Simulation summary

[r²SCAN+rVV10] Li2GaB2 (space group R-3m): net spin moment = 0.00 μB/atom
[r2SCAN] MnB4 (space group Pnnm): net spin moment = 0.00 μB/atom
[r2SCAN] DyPd2Ga (space group Pnma) (remark: 4f moments left out): net spin moment = 0.00 μB/atom
[r²SCAN+U] NaNi2NpO6 (space group R3): net spin moment = 0.00 μB/atom
[HSE06] KCrOsO6 (space group P312), (11-20) surface, 7.6 Å film (remark: not the ground state): net spin moment = 0.11 μB/atom
[r2SCAN] BaScPuO6 (space group P-31c): net spin moment = 0.11 μB/atom
[r²SCAN+rVV10] BaCrSe3 (space group C222_1): net spin moment = 0.00 μB/atom
[r²SCAN+U] Sm7Mn9O28 (space group Pm) (remark: 4f moments left out): net spin moment = 0.64 μB/atom